monoclinic sodium iron selenide NaFeSe<sub>2</sub> in C2/c
functional: r2SCAN meta-GGA
unit cell volume: 394.2 Å³
number of formula units Z: 4

Ga2Al2P3As in P3m1
functional: DFT (PBEsol)
cell volume: 167.1 Å³
number of formula units Z: 1
volume per atom: 20.89 Å³